DFT results

r2SCAN+rVV10 run on PuBr3-type Cl₃Dy, (001) slab, top layer Cl, then DyCl finished: surface energy σ = 0.27 J m-2
r2SCAN+rVV10 run on La₂Te [I4/mmm], (101) slab finished: surface energy σ = 0.93 J m-2